CsV2TeO8 (space group P-3) by r2SCAN -> interband ε2 (0.5 eV) 0.00, interband ε2 (0.75 eV) 0.00, interband ε2 (1 eV) 0.00, interband ε2 (1.25 eV) 1.7, interband ε2 (1.5 eV) 6.6, interband ε2 (2 eV) 0.02
Ag2ScInO4 (space group P-3m1), fluorine at the oxygen position, 2d position (1/3, 2/3, 0.08), host decomposition products as chemical reservoirs by r²SCAN with HSE06 band edges -> formation energy with Fermi level at valence band top (charge +1) -0.19 eV, formation energy with Fermi level at valence band top (charge 0) 1.94 eV